| Crystal | Space group | Case | Functional | Lowest zone-center optical phonon frequency (negative if imaginary) [cm-1] |
|---|---|---|---|---|
| LiAgTa2S6 | R3 | - | r2SCAN | 47.80 |
| L12 titanium trialuminide | Pm-3m | uniaxial [110] strain of +1%, laterally clamped | HSE06 | 261.9 |
| In3Ga3Sb2P4 | Cm | (001) in-plane biaxial strain of -0.8% | r2SCAN | 33.53 |
| HfCuAl | P-6m2 | - | HSE06 | 50.45 |